- Sc2CoCu (P4/mmm): r²SCAN+SOC m_orb(Co) for M ∥ c 0.042 μ_B, m_orb(Sc) for M ∥ a -0.003 μ_B, m_orb(Co) for M ∥ a 0.044 μ_B
- CuPdO3 (P-1): r²SCAN+SOC mL(Cu) with the spin axis along [1 0.71 −0.77] 0.022 μ_B, mL(Pd) with the spin axis along [1 0.71 −0.77] 0.000 μ_B, mL(Cu) with the spin axis along [0.27 0.19 1] 0.028 μ_B, mL(Pd) with the spin axis along [0.27 0.19 1] 0.002 μ_B